Crystal, Space group, Functional, Result
Ga₂PoSe₂, I4₁md, r2SCAN+rVV10 shifted to the HSE06 gap, refractive index at 589 nm (E ⊥ c) 3.12; RI at 589 nm (along c) 3.04
RuCu₃, Pm-3m, LDA, E_f 0.31 eV atom⁻¹